Calculated properties

Compound & Symmetry & Case & Theory & Remark & Result \\
\hline
kagome Fe3Sn2 & R-3m & dilute Cu impurity & r2SCAN & it replaces Fe & solution energy E_sol at solute saturation 0.13 eV; change in volume on solute incorporation 0.7 Å³ per solute atom \\
ThCr2Si2-type SrCo2Si2 & I4/mmm & dilute As impurity & r2SCAN & it replaces Si & solution energy E_sol at solute saturation 1.53 eV; change in volume on solute incorporation 1.4 Å³ per solute atom \\
Zr5Si4 & P41212 & dilute As solute & r2SCAN & it replaces Si & solution energy E_sol at solute saturation 0.17 eV; change in volume on solute incorporation 0.6 Å³ per solute atom \\
orthorhombic vanadium chromium carbide VCr2C & Cmcm & dilute Al impurity & r2SCAN & it replaces V & solution energy E_sol at solute saturation 0.16 eV; change in volume on solute incorporation 1.1 Å³ per solute atom \\
cubic Mn-Al compound Mn2Al3 & P4132 & dilute Fe impurity & r2SCAN & it replaces Mn & solution energy E_sol at solute saturation 0.18 eV; change in volume on solute incorporation -1.6 Å³ per solute atom; solute magnetic moment 2.0 μB \\
orthorhombic nickel germanide NiGe2 & Cmce & dilute boron incorporated on the germanium sublattice (BGe) & r2SCAN & - & solution energy E_sol at solute saturation 1.65 eV; change in volume on solute incorporation -10.5 Å³ per solute atom \\
tetragonal calcium lanthanum cobalt boride CaLaCo4B4 & P4/mmm & dilute Mn impurity & r2SCAN & it replaces Co & solution energy E_sol at solute saturation 1.02 eV; change in volume on solute incorporation 3.6 Å³ per solute atom; solute magnetic moment 1.4 μB \\
PtTe & R-3m & dilute Mn solute & r2SCAN+rVV10 & it replaces Pt & solution energy E_sol at solute saturation 1.96 eV; change in volume on solute incorporation 0.8 Å³ per solute atom; solute magnetic moment 3.5 μB \\